DFT results

Task: estimate the r²SCAN+rVV10 result for a C49 ZrSi2(021)/cubic GaP(110) stack (remark: this method failed a lab check: work of separation).
Answer: work per unit area to separate the interface into two free surfaces 1.55 J m-2

Task: estimate the HSE06+SOC result for electrons in the conduction band of monoclinic HgGeSe in C2/m.
Answer: thermoelectric power (TEP) at room temperature with doping of 1e+18 per cubic centimetre -17 μV/K, thermoelectric power (TEP) at room temperature with doping of 1e+19 per cubic centimetre -18 μV/K, thermoelectric power (TEP) at room temperature with doping of 1e+20 per cubic centimetre -19 μV/K and thermoelectric power (TEP) at room temperature with doping of 1e+21 per cubic centimetre -18 μV/K

Task: estimate the r2SCAN result for Sc4TaP5 in Immm.
Answer: heat of formation -1.5 eV/atom

Task: estimate the r2SCAN result for G-phase Zr6Ni7Al16.
Answer: heat of formation -0.7 eV/atom

Q: What does r²SCAN+rVV10 give for BaIn2Te4 in Cccm (at 600 K)?
A: The lattice thermal conductivity κ_L is 0.73 W/m-K, the lattice thermal conductivity κ_l in the absence of isotopic disorder is 0.74 W/m-K, the lattice thermal conductivity at a grain size of 100 nm is 0.60 W/m-K, the lattice thermal diffusivity is 0.67 mm²/s, the ρc_v is 1.09 MJ/(m³ K) and the anharmonic phonon line width in % of frequency (heat-capacity-weighted average) is 4.0.

Task: estimate the LDA result for trigonal GeSe in P3m1 (lattice parameters set to GeS values).
Answer: min. optical phonon freq. at Γ (imag. as negative) 190.1 cm-1

Task: estimate the r²SCAN with HSE06 band edges result for a lithium interstitial in alpha-GaF3 (in the growth limit that most favours this defect) (remark: further charges may be stable).
Answer: defect formation energy at the valence band maximum (q = +1) -5.54 eV

Task: estimate the r2SCAN result for Ru5InSi4 in P4/mmm.
Answer: mean imaginary part of the interband dielectric function from 800 to 2500 nm 20